Computed values

[r2SCAN+rVV10] hexagonal In2Ta4N5 (space group P-6m2): largest site-resolved magnetic moment = 0.13 μB, magnetization = 0.09 T, magnitude of the spin polarization at the Fermi level = 46 %
[r2SCAN] NiC4N6 (space group P42/mnm): conduction-band effective mass = 2.70 m₀
[PBEsol] HfRe (space group Pm-3m): electron-phonon coupling strength λ = 0.271, electron mean free path at 300 K = 15.43 nm
[Boltzmann equation in the hybrid HSE06, with Se's mass set to 32.1] trigonal Mg12SeS22 (space group P3), temperature: 300, mass of: Se, mass: 32.1: relative coherence contribution to the lattice thermal conductivity at 300 K (BTE, HSE06, mass of one element modified) = 26.39 %, 4ph share of the total scattering rate of heat-carrying phonons at 300 K (HSE06 phonon BTE, mass substitution on one element) = 10.9 %, κ_L-weighted median phonon MFP at 300 K (HSE06 BTE, one element's atomic mass modified) = 9.7 nm, κ_L along a at 300 K (HSE06 BTE, one element's mass changed) = 2.79 W/(m·K), κ_L along b at 300 K (BTE, HSE06, one element's mass modified) = 2.79 W/(m·K), κ_ph parallel to c at 300 K from the Peierls–Boltzmann equation at the HSE06 level, with one element assigned a different mass = 2.26 W/(m·K)
[r2SCAN] ZnTa2O6 (space group Pbcn), (131) surface: surface semilocal EA = 4.13 eV, E_vac − E_VBM (semilocal DFT) = 7.72 eV
[PET-OMat-S (machine-learned potential)] cubic Mn4Ru4Rh4Si3Ge (space group P-43m): G_Hill = 95.08 GPa, VRH-averaged elastic modulus E = 248.5 GPa, highest zone-center phonon frequency of the computed cell = 336.7 cm^-1, mixing enthalpy with respect to F-43m MnRuRhGe and F-43m MnRuRhSi = 0.891 meV per atom, Hill-averaged Poisson ratio = 0.307, longitudinal wave velocity of the polycrystalline aggregate = 6.054 km/s
[r2SCAN] h-BN, nitrogen–nitrogen complex (N_{B}–N_{B}) (remark: the host may rearrange around N_B–N_B(-1); the host may rearrange around N_B(-1)): E_bind (> 0 is attractive) for N_{B}^- + N_{B}^0 → (N_{B}–N_{B})^- = 0.62 eV
[r2SCAN] orthorhombic Yb3Cu6Sn5 (space group Immm): occupation n_5d per Yb atom = 2.0, ytterbium 5d band centre (filled states only, Fermi level at zero) = -3.69 eV, occupation n_4f per Yb atom = 13.7, ytterbium 4f band centre (filled states only, Fermi level at zero) = -0.29 eV, occupation n_3d per Cu atom = 9.7, copper 3d band centre (filled states only, Fermi level at zero) = -3.27 eV